DFT results

formula & symmetry & theory & permittivity at 633 nm (ε1) & permittivity at 633 nm (ε2) \\
\hline
Y2Cu2Au & P4/mbm & r2SCAN & -7.9 & 12 \\
Zr₂VMo₃ & R3̄m & r2SCAN & -0.04 & 40 \\
Ba₃Pt₈Au & R3m & r2SCAN & 1.5 & 26 \\
Hf6SnC & R-3 & r2SCAN & 4.6 & 21 \\
MgPdAu₂ & I4̄m2 & r2SCAN & -8.4 & 14 \\
HfPd2Au & P4/mmm & r2SCAN & 8.0 & 18 \\
Ga₃Al₂ & P1̄ & r2SCAN & -61 & 21 \\
Ti₂Ni₂Pd & P4/mbm & r2SCAN & 9.5 & 21 \\
Ca₆PdPt₂ & Immm & r2SCAN & -11 & 16 \\
Ba₂LaAu & P4mm & r2SCAN & -4.8 & 12 \\
TaNb5C4 & C2/m & r2SCAN & 4.6 & 22 \\
RhAl₂ & I4/mmm & r2SCAN & 13 & 13 \\